Simulation summary

When Lu9Cr3Sb4O28 (P2) is calculated with r2SCAN+U (remark: the magnetic order is undecided), the magnetic moment per formula unit is 9.00 μB.
We ran r²SCAN on MnAl2Sn (P42/mnm) and found that its magnetic moment per formula unit is 0.00 μB.